Calculated properties

r²SCAN predicts that AlAu4Ag2Ca in R-3m has a hyperbolic window width of 0.00 eV and an average imaginary part of the interband relative permittivity (800–2500 nm) of 50.
LDA gives K5H4I in Immm a calculated smallest valence-to-conduction band gap at the same k-point of 3.127 eV.
PET-OMat-S (machine-learned potential) gives InAlRu2Mg4 in C2/m a ΔEf of -0.12 eV/atom.
LDA predicts that Mo2VSi3C6 in P3m1 has a density of states N(E) averaged over approximately EF ± 0.4 eV of 0.463 states/eV per atom.
r2SCAN+rVV10 predicts that AuTeCl7 in P-1 has an average atomic basin volume of gold from Bader analysis of 19.9 Å³, an average atomic basin volume of tellurium from Bader analysis of 18.4 Å³ and an average atomic basin volume of chlorine from Bader analysis of 29.7 Å³.
r2SCAN+rVV10 predicts that AlScBa2S5 in Cmc21 (at 600 K) has a lattice contribution to the thermal conductivity of 1.4 W m⁻¹ K⁻¹, a lattice thermal conductivity κ_pure of isotopically pure material of 1.4 W m⁻¹ K⁻¹, a κph with boundary scattering for 100 nm grains of 1.1 W m⁻¹ K⁻¹, a lattice thermal diffusivity of 0.85 mm²/s, a heat capacity at constant volume (Cv) of 1.63 MJ/(m³ K) and a Cv-weighted anharmonic phonon linewidth as % of frequency of 3.6.
r2SCAN+U+rVV10 predicts that FeNaKBr4 in P21 has a volume of 30.1 Å^3/atom.
r²SCAN predicts that RhNi9Cr2 in P4/mmm has a ΔEf of 0.04 eV/atom.
r2SCAN + SOC predicts that hole transport in SbSeO3F in P21/m has a 600 K Seebeck coefficient when doped to 1e+18 carriers per cubic centimeter of 760 μV/K, a 600 K Seebeck coefficient when doped to 1e+19 carriers per cubic centimeter of 561 μV/K, a 600 K Seebeck coefficient when doped to 1e+20 carriers per cubic centimeter of 365 μV/K and a 600 K Seebeck coefficient when doped to 1e+21 carriers per cubic centimeter of 182 μV/K.
r2SCAN+U gives RbLi2PuCl6 in R-3 a rubidium electric field gradient (Vzz) of -4.07 ×10²¹ V/m², a ηQ(Rb) of 0.01, an abs(CQ) for Rb of 13.1 MHz, a highest zero-field quadrupole resonance frequency of the Rb nuclei of 6.57 MHz, a lithium electric field gradient (Vzz) of 0.008 ×10²¹ V/m² and a ηQ(Li) of 0.16.
HSE06 + SOC gives the GaAs–GaAsSb (Sb content 12.5%) heterointerface, strained to GaAs (001) a conduction band discontinuity ΔEc (positive if higher in GaAs0.875Sb0.125) of -0.033 eV, a valence band discontinuity ΔEv (positive if higher in GaAs) of -0.215 eV, a calculated band gap of GaAs of 1.304 eV and a calculated band gap of GaAs0.875Sb0.125 of 1.057 eV.
r²SCAN gives the (130) face of Zr3SbN in Cmcm a work function Φ of 3.70 eV.
r2SCAN+rVV10 predicts that C30H32N4O2S2 in P-1 has a carbon 2p occupation number per atom of 2.8, an occupied C 2p band center relative to the valence band maximum of -5.03 eV, a hydrogen 1s occupation number per atom of 0.7, an occupied H 1s band center relative to the valence band maximum of -5.93 eV, an oxygen 2p occupation number per atom of 4.3 and an occupied O 2p band center relative to the valence band maximum of -5.42 eV.
r²SCAN gives FeCe2BaS5 in I4/mcm a DOS effective mass md* of the conduction band of 5.8 m0, an effective density of states for electrons at T = 300 K of 3.5e+20 cm^-3, a CB1–CB2 separation within the CBM spin channel of 0.02 eV, an energy distance to the bottom of the conduction band of opposite spin of 0.19 eV, a m*_DOS,h of 16 m0 and an effective DOS Nv (T = 300 K) of 1.7e+21 cm^-3.
r²SCAN gives TlSeO3 in P21/c a calculated smallest direct gap including spin–orbit coupling (SOC) of 2.29 eV.
r2SCAN + SOC predicts that n-type carriers in Ag2BaS2 in P-3m1 has a 600 K Seebeck coefficient when doped to 1e+18 carriers per cubic centimeter of -390 μV/K, a 600 K Seebeck coefficient when doped to 1e+19 carriers per cubic centimeter of -202 μV/K and a 600 K Seebeck coefficient when doped to 1e+20 carriers per cubic centimeter of -68 μV/K.